DFT results

InDyLi$_2$ (space group No. 225)
functional: r2SCAN+rVV10
remark: another spin order may be lower
net moment: 4.77 μB/formula unit

V$_2$TiHfO$_8$ (space group No. 6)
functional: LDA+U
remark: another spin order may be lower
net moment: 2.00 μB/formula unit

CrSr$_2$GeO$_6$ (space group No. 225)
functional: LDA
remark: other calculations of this phase find no net moment
net moment: 2.0 μB/formula unit

PbMoF6 (space group Fm-3m)
functional: HSE06
remark: another spin order may be lower
net moment: 2.0 μB/formula unit